Formula	Space group	Functional	Result
Cs2PaBr5F	I4mm	r²SCAN+rVV10	electron effective mass mn* (density of states) 11 m0; effective density of states for electrons at T = 300 K 9.4e+20 cm^-3; gap to the next-higher conduction band in the same spin channel 0.00 eV; separation between Ec↑ and Ec↓ 0.43 eV; hole density-of-states effective mass 23 m0; NV (300 K) 2.7e+21 cm^-3
Ho2MgSe4	Fd-3m	r²SCAN+rVV10	electron effective mass mn* (density of states) 0.38 m0; effective density of states for electrons at T = 300 K 5.9e+18 cm^-3; ΔE to next CB 0.51 eV; mh* 0.95 m0; hole density-of-states effective mass 2.2 m0; NV (300 K) 8.2e+19 cm^-3
LiBiCuO3	P-1	DFT (r2SCAN)	electron effective mass mn* (density of states) 9.4 m0; effective density of states for electrons at T = 300 K 7.2e+20 cm^-3; gap to the next-higher conduction band in the same spin channel 0.00 eV; mh* 1.1 m0; hole density-of-states effective mass 5.5 m0; NV (300 K) 3.2e+20 cm^-3
K3Sc3SnS8	R-3m	DFT (r2SCAN)	electron effective mass mn* (density of states) 0.50 m0; effective density of states for electrons at T = 300 K 8.9e+18 cm^-3; ΔE to next CB 1.45 eV; mh* 0.88 m0; hole density-of-states effective mass 2.0 m0; NV (300 K) 7.1e+19 cm^-3
Li4BiNiO6	C2	r²SCAN+U	electron effective mass mn* (density of states) 5.4 m0; effective density of states for electrons at T = 300 K 3.2e+20 cm^-3; gap to the next-higher conduction band in the same spin channel 1.29 eV; mh* 4.5 m0; hole density-of-states effective mass 4.4 m0; NV (300 K) 2.3e+20 cm^-3
Rb2AuAs	Cmcm	r²SCAN+rVV10	electron effective mass mn* (density of states) 0.42 m0; effective density of states for electrons at T = 300 K 6.8e+18 cm^-3; ΔE to next CB 0.39 eV; mh* 2.1 m0; hole density-of-states effective mass 2.0 m0; NV (300 K) 6.9e+19 cm^-3
K3RuH7	Fmm2	DFT (r2SCAN)	electron effective mass mn* (density of states) 0.96 m0; effective density of states for electrons at T = 300 K 2.4e+19 cm^-3; ΔE to next CB 0.30 eV; mh* 26 m0; hole density-of-states effective mass 31 m0; NV (300 K) 4.3e+21 cm^-3
Zn3(BO3)2	C2/c	DFT (r2SCAN)	electron effective mass mn* (density of states) 0.44 m0; effective density of states for electrons at T = 300 K 7.4e+18 cm^-3; ΔE to next CB 1.19 eV; mh* 4.4 m0; hole density-of-states effective mass 5.2 m0; NV (300 K) 3e+20 cm^-3
Tl2BaThSe4	P2/m	r²SCAN+rVV10	electron effective mass mn* (density of states) 3.1 m0; effective density of states for electrons at T = 300 K 1.4e+20 cm^-3; ΔE to next CB 0.20 eV; mh* 0.41 m0; hole density-of-states effective mass 0.42 m0; NV (300 K) 6.9e+18 cm^-3
alpha-AgSO4	C2/c	DFT (r2SCAN)	electron effective mass mn* (density of states) 6.2 m0; effective density of states for electrons at T = 300 K 3.8e+20 cm^-3; gap to the next-higher conduction band in the same spin channel 0.00 eV; separation between Ec↑ and Ec↓ 0.02 eV; mh* 2.5 m0; hole density-of-states effective mass 3.0 m0
LiMnAlO4	Imma	r²SCAN+U	electron effective mass mn* (density of states) 2.7 m0; effective density of states for electrons at T = 300 K 1.1e+20 cm^-3; gap to the next-higher conduction band in the same spin channel 0.00 eV; mh* 4.1 m0; hole density-of-states effective mass 8.9 m0; NV (300 K) 6.7e+20 cm^-3
ZnCoCl4	C2221	r²SCAN+U+rVV10	electron effective mass mn* (density of states) 6.2 m0; effective density of states for electrons at T = 300 K 3.9e+20 cm^-3; gap to the next-higher conduction band in the same spin channel 0.04 eV; mh* 6.1 m0; hole density-of-states effective mass 7.5 m0; NV (300 K) 5.1e+20 cm^-3
C10H15N3O5	P21	r²SCAN+rVV10	electron effective mass mn* (density of states) 9.9 m0; effective density of states for electrons at T = 300 K 7.8e+20 cm^-3; ΔE to next CB 0.00 eV; mh* 7.5 m0; hole density-of-states effective mass 5.9 m0; NV (300 K) 3.6e+20 cm^-3
LiGa3I4	I4/mmm	r²SCAN+rVV10	electron effective mass mn* (density of states) 0.49 m0; effective density of states for electrons at T = 300 K 8.6e+18 cm^-3; ΔE to next CB 0.09 eV; mh* 0.22 m0; hole density-of-states effective mass 0.33 m0; NV (300 K) 4.8e+18 cm^-3
MgTa2O6	Pmn21	DFT (r2SCAN)	electron effective mass mn* (density of states) 0.98 m0; effective density of states for electrons at T = 300 K 2.4e+19 cm^-3; ΔE to next CB 0.22 eV; mh* 4.1 m0; hole density-of-states effective mass 5.4 m0; NV (300 K) 3.1e+20 cm^-3
RbCoHfS3	P21/m	DFT (r2SCAN)	electron effective mass mn* (density of states) 0.99 m0; effective density of states for electrons at T = 300 K 2.5e+19 cm^-3; gap to the next-higher conduction band in the same spin channel 0.29 eV; mh* 4.4 m0; hole density-of-states effective mass 7.4 m0; NV (300 K) 5.1e+20 cm^-3
KH2AsO4	I-42d	DFT (r2SCAN)	electron effective mass mn* (density of states) 0.54 m0; effective density of states for electrons at T = 300 K 9.9e+18 cm^-3; ΔE to next CB 2.35 eV; mh* 27 m0; hole density-of-states effective mass 35 m0; NV (300 K) 5.3e+21 cm^-3
MnGe3Cl8	P1	r²SCAN+U+rVV10	electron effective mass mn* (density of states) 2.1 m0; effective density of states for electrons at T = 300 K 7.6e+19 cm^-3; gap to the next-higher conduction band in the same spin channel 0.06 eV; mh* 1.2 m0; hole density-of-states effective mass 3.2 m0; NV (300 K) 1.4e+20 cm^-3
Zn2CrSbO6	P21/m	r²SCAN+U	electron effective mass mn* (density of states) 0.32 m0; effective density of states for electrons at T = 300 K 4.5e+18 cm^-3; gap to the next-higher conduction band in the same spin channel 1.11 eV; separation between Ec↑ and Ec↓ 0.01 eV; mh* 4.7 m0; hole density-of-states effective mass 3.5 m0
Y6AmO12	R-3	DFT (r2SCAN)	electron effective mass mn* (density of states) 3.9 m0; effective density of states for electrons at T = 300 K 1.9e+20 cm^-3; gap to the next-higher conduction band in the same spin channel 1.07 eV; separation between Ec↑ and Ec↓ 1.55 eV; mh* 8.9 m0; hole density-of-states effective mass 8.6 m0
C18H26N4O10S2	P-1	r²SCAN+rVV10	electron effective mass mn* (density of states) 4.9 m0; effective density of states for electrons at T = 300 K 2.7e+20 cm^-3; ΔE to next CB 0.27 eV; mh* 10 m0; hole density-of-states effective mass 9.1 m0; NV (300 K) 6.8e+20 cm^-3
double perovskite Sr2InTaO6	-	DFT (r2SCAN)	electron effective mass mn* (density of states) 0.89 m0; effective density of states for electrons at T = 300 K 2.1e+19 cm^-3; ΔE to next CB 0.00 eV; mh* 3.1 m0; hole density-of-states effective mass 7.7 m0; NV (300 K) 5.3e+20 cm^-3
Cs2RbF3	I4/mmm	DFT (r2SCAN)	electron effective mass mn* (density of states) 0.45 m0; effective density of states for electrons at T = 300 K 7.5e+18 cm^-3; ΔE to next CB 0.47 eV; mh* 2.2 m0; hole density-of-states effective mass 7.2 m0; NV (300 K) 4.9e+20 cm^-3
CsScF4	Cmcm	DFT (r2SCAN)	electron effective mass mn* (density of states) 4.0 m0; effective density of states for electrons at T = 300 K 2e+20 cm^-3; ΔE to next CB 0.47 eV; mh* 5.7 m0; hole density-of-states effective mass 7.1 m0; NV (300 K) 4.8e+20 cm^-3
HgAlTeBr	P3m1	r²SCAN+rVV10	electron effective mass mn* (density of states) 1.3 m0; effective density of states for electrons at T = 300 K 3.5e+19 cm^-3; ΔE to next CB 0.12 eV; mh* 1.1 m0; hole density-of-states effective mass 1.6 m0; NV (300 K) 5.2e+19 cm^-3
Mn2FeReO6	P21/c	r²SCAN+U	electron effective mass mn* (density of states) 4.2 m0; effective density of states for electrons at T = 300 K 2.2e+20 cm^-3; gap to the next-higher conduction band in the same spin channel 0.12 eV; mh* 2.4 m0; hole density-of-states effective mass 2.5 m0; NV (300 K) 9.7e+19 cm^-3
Rb3Cd2SnF9	P-3m1	DFT (r2SCAN)	electron effective mass mn* (density of states) 0.51 m0; effective density of states for electrons at T = 300 K 9.1e+18 cm^-3; ΔE to next CB 1.82 eV; mh* 1.6 m0; hole density-of-states effective mass 2.5 m0; NV (300 K) 9.9e+19 cm^-3
RbH	Pm-3m	DFT (r2SCAN)	electron effective mass mn* (density of states) 0.90 m0; effective density of states for electrons at T = 300 K 2.1e+19 cm^-3; ΔE to next CB 2.81 eV; mh* 0.58 m0; hole density-of-states effective mass 0.56 m0; NV (300 K) 1e+19 cm^-3
RbKSn2Br6	R3	r²SCAN+rVV10	electron effective mass mn* (density of states) 2.7 m0; effective density of states for electrons at T = 300 K 1.1e+20 cm^-3; ΔE to next CB 0.00 eV; mh* 0.57 m0; hole density-of-states effective mass 0.55 m0; NV (300 K) 1e+19 cm^-3
ScB3O6	C2	DFT (r2SCAN)	electron effective mass mn* (density of states) 4.0 m0; effective density of states for electrons at T = 300 K 2e+20 cm^-3; ΔE to next CB 0.67 eV; mh* 2.5 m0; hole density-of-states effective mass 2.5 m0; NV (300 K) 1e+20 cm^-3
LiCr2TiO6	P1	r²SCAN+U	electron effective mass mn* (density of states) 6.8 m0; effective density of states for electrons at T = 300 K 4.5e+20 cm^-3; gap to the next-higher conduction band in the same spin channel 1.80 eV; separation between Ec↑ and Ec↓ 1.69 eV; mh* 3.2 m0; hole density-of-states effective mass 2.5 m0
C36H30N4	P-1	r²SCAN+rVV10	electron effective mass mn* (density of states) 8.1 m0; effective density of states for electrons at T = 300 K 5.8e+20 cm^-3; ΔE to next CB 1.93 eV; mh* 24 m0; hole density-of-states effective mass 13 m0; NV (300 K) 1.2e+21 cm^-3